Calculated properties

r²SCAN+SOC predicts that Tl4GeS4 (Cc) has a undoped carriers of each sign (900 K) of 6.8e+15 per cm³.